Computed values

Calculations on monoclinic PtBrCl3 in No. 9 with r2SCAN+rVV10 shifted to the HSE06 gap yield a refractive index in the long-wavelength limit of 2.44, an ε∞ of 5.94, an index of refraction at 589 nm of 2.88, a Δn (long-wavelength limit) of 0.173, a Δn(589 nm) of 0.283 and a direct optical absorption onset E_onset at 1 μm⁻¹ of 2.28 eV.